{"formula": "half-Heusler ScNiSb", "sg": "F-43m", "xc": "WC", "remark": "doubtful: the gap is so narrow that the bands may be inverted", "harmonic mean of the directional hole effective masses [mₑ]": 0.353}
{"formula": "KSnP", "sg": "#186", "xc": "PBEsol+SOC", "harmonic mean of the directional hole effective masses [mₑ]": 0.386}
{"formula": "CuGaSiO4", "sg": "Cc", "xc": "r2SCAN", "remark": "doubtful", "harmonic mean of the directional hole effective masses [mₑ]": 5.319}
{"formula": "Cs2NaYBr6", "sg": "#225", "case": "on the lattice of Cs2NaYCl6", "xc": "LDA", "remark": "doubtful", "harmonic mean of the directional hole effective masses [mₑ]": 0.917}
{"formula": "GaAl2N3", "sg": "#139", "xc": "PBE", "harmonic mean of the directional hole effective masses [mₑ]": 0.728}
{"formula": "ordered W0.75Mo0.25S2", "sg": "#44", "case": "+0.75% shear strain between [100] and [010]", "xc": "PBE+D3(BJ)", "harmonic mean of the directional hole effective masses [mₑ]": 0.659, "strain energy [meV/atom]": 0.069, "shear stress component [GPa]": 0.164}
{"formula": "α-beryllium sulfate", "case": "+2.4% biaxial strain in the (001) plane", "xc": "LDA", "remark": "doubtful", "harmonic mean of the directional hole effective masses [mₑ]": 4.216}
{"formula": "BN", "sg": "F-43m", "case": "+0.5% biaxial strain in the (111) plane", "xc": "WC", "harmonic mean of the directional hole effective masses [mₑ]": 0.525}
{"formula": "cuprite cuprous oxide", "xc": "MS2", "harmonic mean of the directional hole effective masses [mₑ]": 0.319, "experimental value": "hole mass 0.56 m_e"}
{"formula": "aluminum antimonide (AlSb)", "sg": "#216", "case": "+1.5% uniaxial strain along [111]", "xc": "optB88-vdW", "harmonic mean of the directional hole effective masses [mₑ]": 0.160, "strain energy [meV/atom]": 1.839, "uniaxial tensile stress (negative in compression) [GPa]": 1.317, "experimental value": "unstrained AlSb (F-43m): hole mass 0.4 m_e (mean value)"}
{"formula": "PbSi2N4", "sg": "#9", "xc": "PBE", "harmonic mean of the directional hole effective masses [mₑ]": 1.273}
{"formula": "silica (SiO2)", "sg": "#9", "case": "-4.5% uniaxial strain along [100], other dimensions held", "xc": "r2SCAN", "remark": "doubtful", "harmonic mean of the directional hole effective masses [mₑ]": 2.305}